Calculated properties

Calculations on tetragonal Ag₂BaGeS₄ (#121) with HSE06 hybrid DFT yield a calculated E_g (direct) of 2.16 eV and a calculated energy gap including spin-orbit interaction of 1.66 eV. In the lab, Ag2BaGeS4 (I-42m) shows a band gap of 2.02 eV (tetragonal).